DFT results

We ran r2SCAN with spin–orbit coupling on electrons in RbPt2S3 [R-3m] and found that its thermopower S with 1e+18 carriers/cm³ at room temperature is -537 uV/K, its thermopower S with 1e+19 carriers/cm³ at room temperature is -340 uV/K, its thermopower S with 1e+20 carriers/cm³ at room temperature is -158 uV/K and its thermopower S with 1e+21 carriers/cm³ at room temperature is -45 uV/K.
When InMg2Sn2Sr [P-3m1] is calculated with DFT (r2SCAN), the average atomic basin volume of strontium from Bader analysis is 21.8 Å³, the average atomic basin volume of magnesium from Bader analysis is 8.2 Å³, the average atomic basin volume of indium from Bader analysis is 30.4 Å³ and the average atomic basin volume of tin from Bader analysis is 48.0 Å³.
When Ca2NbO6Ru [P21/m] is calculated with DFT (r2SCAN), the Ru local moment is 0.62 Bohr magnetons.
When C2H8AsNO6 [P21/c] is calculated with r2SCAN+rVV10, the hull distance is 103 meV/atom, the E_coh per atom is 4.16 eV per atom and the ρ is 2.28 g/cc.
We ran hybrid DFT (HSE06) on CdIn2I2Cl2 [C2/m] and found that its calculated bandgap energy is 2.76 eV.
We ran DFT (r2SCAN) on Ti4InBi [Cmmm] and found that its magnetization M is 0.00 μB per atom.
We ran DFT (r2SCAN) on IrNi2V [I-4m2] and found that its vanadium electric field gradient (V_zz) is -2.30 ×10²¹ V/m², its (V_xx − V_yy)/V_zz at the V site is 0.00, its size of the V NMR quadrupolar coupling C_Q is 2.89 MHz and its maximum vanadium nuclear quadrupole resonance (NQR) frequency is 0.620 MHz.
When CoPd5 [R32] is calculated with DFT (r2SCAN), the formation energy is 0.02 eV per atom.